Calculated properties

PtRh₆V₂ in C2/m by r2SCAN -> states at the Fermi level per eV per atom of its element (V 3d) 1.22, states at the Fermi level per eV per atom of its element (Rh 4d) 0.94, states at the Fermi level per eV per atom of its element (Pt 5d) 0.90
NbBaAs in P4/nmm by r2SCAN+rVV10 -> states at the Fermi level per eV per atom of its element (Ba 5d) 0.31, states at the Fermi level per eV per atom of its element (Nb 4d) 0.31, states at the Fermi level per eV per atom of its element (As 4s) 0.003, states at the Fermi level per eV per atom of its element (As 4p) 0.026
Nb₄AuP₂S₂₀ in C2/c by r2SCAN+rVV10 -> states at the Fermi level per eV per atom of its element (Au 5d) 0.004, states at the Fermi level per eV per atom of its element (Nb 4d) 0.55, states at the Fermi level per eV per atom of its element (P 3p) 0.003, states at the Fermi level per eV per atom of its element (S 3p) 0.047
IrMg₈Ge₂ in C2/m by r2SCAN -> states at the Fermi level per eV per atom of its element (Ir 5d) 0.21, states at the Fermi level per eV per atom of its element (Ge 4s) 0.017, states at the Fermi level per eV per atom of its element (Ge 4p) 0.35
Pt6ZnGa in P4/mmm by r2SCAN -> states at the Fermi level per eV per atom of its element (Pt 5d) 0.82, states at the Fermi level per eV per atom of its element (Zn 3d) 0.014, states at the Fermi level per eV per atom of its element (Ga 4s) 0.20, states at the Fermi level per eV per atom of its element (Ga 4p) 0.12
La₄SiPBr₂ in P2/m by r2SCAN+rVV10 -> states at the Fermi level per eV per atom of its element (La 5d) 0.75, states at the Fermi level per eV per atom of its element (La 4f) 0.10, states at the Fermi level per eV per atom of its element (Si 3p) 0.091, states at the Fermi level per eV per atom of its element (P 3p) 0.039, states at the Fermi level per eV per atom of its element (Br 4p) 0.045
CaYAgGe in F-43m by r2SCAN -> states at the Fermi level per eV per atom of its element (Ca 3d) 0.32, states at the Fermi level per eV per atom of its element (Y 4d) 0.65, states at the Fermi level per eV per atom of its element (Ag 4d) 0.020, states at the Fermi level per eV per atom of its element (Ge 4s) 0.027, states at the Fermi level per eV per atom of its element (Ge 4p) 0.11
Zn₃AuAg₄Ba₂ in P-4m2 by r2SCAN -> states at the Fermi level per eV per atom of its element (Ba 5d) 0.72, states at the Fermi level per eV per atom of its element (Ag 4d) 0.034, states at the Fermi level per eV per atom of its element (Au 5d) 0.055, states at the Fermi level per eV per atom of its element (Zn 3d) 0.004
Zn₃Au₄Ag in I4/mmm by r2SCAN -> states at the Fermi level per eV per atom of its element (Ag 4d) 0.035, states at the Fermi level per eV per atom of its element (Au 5d) 0.059, states at the Fermi level per eV per atom of its element (Zn 3d) 0.004
Mn5Pd4Pt in Pmmm by r2SCAN -> states at the Fermi level per eV per atom of its element (Mn 3d) 0.050, states at the Fermi level per eV per atom of its element (Pd 4d) 0.027, states at the Fermi level per eV per atom of its element (Pt 5d) 0.035
Rh3Be5 in Cmmm by r2SCAN -> states at the Fermi level per eV per atom of its element (Rh 4d) 0.16
SnRh₂Mg₄Si in P-6m2 by r2SCAN -> states at the Fermi level per eV per atom of its element (Rh 4d) 0.29, states at the Fermi level per eV per atom of its element (Sn 5s) 0.035, states at the Fermi level per eV per atom of its element (Sn 5p) 0.41, states at the Fermi level per eV per atom of its element (Si 3p) 0.39
Y₃AsTe₂ in C2/m by r2SCAN+rVV10 -> states at the Fermi level per eV per atom of its element (Y 4d) 0.69, states at the Fermi level per eV per atom of its element (As 4s) 0.005, states at the Fermi level per eV per atom of its element (As 4p) 0.048, states at the Fermi level per eV per atom of its element (Te 5s) 0.004, states at the Fermi level per eV per atom of its element (Te 5p) 0.072
BiAu₈Ca₃ in R3m by r2SCAN -> states at the Fermi level per eV per atom of its element (Ca 3d) 0.25, states at the Fermi level per eV per atom of its element (Au 5d) 0.081, states at the Fermi level per eV per atom of its element (Bi 6s) 0.030, states at the Fermi level per eV per atom of its element (Bi 6p) 0.59
Pd7PtCu4 in P-1 by r2SCAN -> states at the Fermi level per eV per atom of its element (Pd 4d) 1.23, states at the Fermi level per eV per atom of its element (Pt 5d) 1.72, states at the Fermi level per eV per atom of its element (Cu 3d) 0.40
VZr₆Te₂ in P-62m by r2SCAN -> states at the Fermi level per eV per atom of its element (Zr 4d) 0.52, states at the Fermi level per eV per atom of its element (V 3d) 0.46, states at the Fermi level per eV per atom of its element (Te 5s) 0.006, states at the Fermi level per eV per atom of its element (Te 5p) 0.036